Within DFT (PBEsol), BaHfBi2O8 [C2/m] is found to have a volume of 15.8 Å³ per atom. Within r2SCAN meta-GGA, Fe₂Pt₅Rh₂ [Fmmm, No. 69] is found to have an electrons per atom (filled shells, Fe 3d) of 6.4, a band centre from the Fermi level (filled shells, Fe 3d) of -3.88 eV, an electrons per atom (filled shells, Rh 4d) of 8.3, a band centre from the Fermi level (filled shells, Rh 4d) of -2.56 eV, an electrons per atom (filled shells, Pt 5d) of 9.0 and a band centre from the Fermi level (filled shells, Pt 5d) of -3.62 eV. Ca2NpMoO6 [P21/c] was studied in r2SCAN+U, where its other spins edge below the valence band top equals 2.07 eV and its other spins edge above the conduction band bottom equals 0.58 eV. Al replacing As (AlAs) (site 1 of 2) in As₄La₅S [Fmmm, No. 69] (1 out of 12) was studied in r2SCAN meta-GGA, where its lattice constant a equals 6.154 Å, its lattice constant b equals 6.161 Å, its lattice constant c equals 30.78 Å, its mean distance from the doped site to its 6 nearest neighbours equals 3.123 Å and its change in volume per atom equals 0.737 %. a Cd₂GeS₄(110) slab [I-4, No. 82] was studied in r2SCAN meta-GGA, where its surface energy equals 0.53 J/m². Within r2SCAN+rVV10, amorphous Ta74Ge17Ti9 oxide (remark: a learned potential made the glass) is found to have a mean Born charge (Ge) of 4.07 e, a mean Born charge (O) of -2.42 e, a mean Born charge (Ta) of 6.23 e and a mean Born charge (Ti) of 4.82 e. NaO₄V₂ [Pmmn, No. 59] was studied in PBEsol+DMFT at 600 K, where its magnetic ions' share of the states at the poorer edge of the gap by DMFT, taken as 0 if there is no gap or a wide band sets it equals 37 %. Within r2SCAN+rVV10, cesium uranyl chloride (Cs₂UO₂Cl₄) [C2/m, No. 12] is found to have a mean Bader basin volume (Cs) of 36.4 Å³, a mean Bader basin volume (U) of 16.1 Å³, a mean Bader basin volume (O) of 18.8 Å³ and a mean Bader basin volume (Cl) of 32.1 Å³. The Te–S complex (TeAs–SAs) in CuAu-I ordered In₀.₅Ga₀.₅As (chemically ordered alloy) was studied in HSE06 hybrid DFT (remark: shallow levels aren't counted), where its only stable charge equals 2 e. O₇Ta₂Zn₂ [C2/c, No. 15] was studied in r2SCAN + SOC, where its valence spin splitting equals 0.00 meV, its valence spin splitting coefficient α equals 0.00 eV Å, its conduction spin splitting equals 0.00 meV and its conduction spin splitting coefficient α equals 0.00 eV Å. FePd₆Sc [P4/mmm, No. 123] was studied in r2SCAN meta-GGA, where its wavelength (dip in reflectance) equals 630 nm and its reflectance (dip in reflectance) equals 50 %. Within r2SCAN + SOC, holes in Cu2InAlSeS3 [P1] (remark: The undoped crystal's own electrons and holes change the coefficient by 10 μV/K or more up to 10¹⁸ per cm³ at 900 K, and the second set's often at heavier doping and lower temperature too. Those values hang on the gap, and on giving electrons and holes the same relaxation time. r2SCAN usually makes a gap too narrow. HSE06 gives these bands a gap of 1.87 eV) is found to have a highest power factor over relaxation time (with a coefficient of at least 100 microvolt per K, 300 K) of 17 ×10¹⁰ W/(m K² s). Within r2SCAN+rVV10 shifted to the HSE06 gap, Br₆InNa₂Pu [R3, No. 146] is found to have a refractive index at 589 nm (across c) of 1.89 and a refractive index at 589 nm (along c) of 1.88. Within HSE06 hybrid DFT, AuS₂Sc [C2/c, No. 15] is found to have a calculated band gap of 1.88 eV. Mo₃Nb₂Se₁₀ [Cm, No. 8] was studied in HSEsol, where its calculated band gap equals 0.00 eV. Within r2SCAN+rVV10, Ba₃InZn [Cmcm, No. 63] is found to have an electrons per atom (filled shells, Ba 5p) of 6.0, a band centre from the Fermi level (filled shells, Ba 5p) of -14.25 eV, an electrons per atom (filled shells, Zn 3d) of 10, a band centre from the Fermi level (filled shells, Zn 3d) of -7.23 eV, an electrons per atom (filled shells, In 5s) of 1.7 and a band centre from the Fermi level (filled shells, In 5s) of -4.98 eV. ordered AgAlSe₁.₅Te₀.₅ [C2, No. 5] ((001) plane strained biaxially by -1%) was studied in MN15, where its calculated smallest direct gap equals 3.517 eV. Within r2SCAN+U, Ca₂O₇U₂ [P-1, No. 2] is found to have an electron density of states mass of 3.2 m_e, an effective density of conduction states at 300 K of 1.4e+20 per cm³, a distance to the next conduction band of its spin of 0.09 eV, a distance to the conduction bottom of the other spin of 0.52 eV, a hole density of states mass of 17 m_e and an effective density of valence states at 300 K of 1.8e+21 per cm³. Within DFT-LDA, ordered BiBr₂I₀.₅Cl₀.₅ [Cm, No. 8] (remark: without LO-TO splitting) is found to have a highest zone-center phonon of 208 cm⁻¹. Measurements on H2LiNO3S (phase not stated) find a refractive index of 1.507 (at 589 nm, middle principal value) and a size of the birefringence of 0.007 (at 589 nm). H₂LiNO₃S [Pca2₁, No. 29] was studied in r2SCAN shifted to the HSE06 gap, where its refractive index at long wavelengths equals 1.54, its electronic permittivity equals 2.36, its refractive index at 589 nm equals 1.55, its birefringence at long wavelengths equals 0.004, its birefringence at 589 nm equals 0.005 and its Abbe number equals 80. Within r2SCAN meta-GGA, a dilute V solute in Rh₃ScSi₇ [R-3c, No. 167] (remark: it replaces Sc) is found to have a heat of solution at saturation of 1.43 eV, a change of volume of -2.6 Å³ per solute atom and a solute moment of 2.6 μB. When ThSi2 (P6/mmm) is measured, the formation enthalpy is -174.1 kJ/mol, or -0.6015 eV/atom (hexagonal, 298 K). thorium disilicide (ThSi₂) [P6/mmm, No. 191] was studied in DFT (PBE), where its formation energy equals -0.62 eV per atom. HfMg₃Rh₄ [R-3m, No. 166] was studied in r2SCAN meta-GGA, where its interband ε2 (3 eV) equals 11 and its interband ε2 (5 eV) equals 9.4. Within r2SCAN meta-GGA, Ga₁₂MnY₃ [P4/mmm, No. 123] is found to have an electrons per atom (filled shells, Ga 4p) of 2.0 and a band centre from the Fermi level (filled shells, Ga 4p) of -3.56 eV. Within HSE06 + SOC, platinum(II) sulfide (PtS) [P4₂/m, No. 84] is found to have a undoped conductivity over relaxation time (600 K) of 8.7e-05 ×10¹⁸ per Ω m s and a undoped conductivity over relaxation time (900 K) of 0.0081 ×10¹⁸ per Ω m s. Within MACE-MPA-0 (machine-learned potential), V5Al4 [I4/mmm] (+0.5% biaxial strain in the (110) plane) is found to have an energy relative to the unstrained cell of 0.416 meV/atom and a mean in-plane stress, positive in tension of 0.926 GPa. GdKNaO₅Ta [P4/nmm, No. 129] was studied in r2SCAN meta-GGA, where its gap slope with pressure equals 2.8 meV/GPa, its calculated gap slope with log volume equals -0.24 eV, its calculated least direct gap slope with log volume equals -0.25 eV, its log moment slope with log volume equals 0.02 and its hydrostatic bulk modulus equals 84.7 GPa. BaPdS2 [Cmcm] was studied in HSE06 + SOC, where its undoped conductivity over relaxation time (a, 600 K) equals 5.4e-05 ×10¹⁸ per Ω m s, its undoped conductivity over relaxation time (a, 900 K) equals 0.0045 ×10¹⁸ per Ω m s, its undoped conductivity over relaxation time (b, 600 K) equals 4e-05 ×10¹⁸ per Ω m s, its undoped conductivity over relaxation time (b, 900 K) equals 0.0031 ×10¹⁸ per Ω m s, its undoped conductivity over relaxation time (c, 600 K) equals 0.00015 ×10¹⁸ per Ω m s and its undoped conductivity over relaxation time (c, 900 K) equals 0.013 ×10¹⁸ per Ω m s. Within r2SCAN meta-GGA, AgAlAu [I4mm, No. 107] is found to have a width of hyperbolic range of 0.00 eV and a mean interband ε2 from 800 to 2500 nm of 26. Within r2SCAN meta-GGA, orthorhombic dicalcium silicide is found to have a volume of 27.5 Å³ per atom. Within r2SCAN+rVV10, K₂Se₄SrTh [P2/m, No. 10] is found to have a field gradient Vzz (Sr) of 2.75 ×10²¹ V/m², a field gradient's asymmetry (Sr) of 0.35, a quadrupole coupling size (Sr) of 20.3 MHz, a highest NQR line (Sr) of 3.35 MHz, a field gradient Vzz (Th) of 16.2 ×10²¹ V/m² and a field gradient's asymmetry (Th) of 1. Within r2SCAN+rVV10, Sb₂Si [Pbam, No. 55] is found to have an electrons per atom (filled shells, Si 3p) of 2.7, a band centre from the valence band top (filled shells, Si 3p) of -4.03 eV, an electrons per atom (filled shells, Sb 5s) of 1.7, a band centre from the valence band top (filled shells, Sb 5s) of -9.19 eV, an electrons per atom (filled shells, Sb 5p) of 3.2 and a band centre from the valence band top (filled shells, Sb 5p) of -3.16 eV.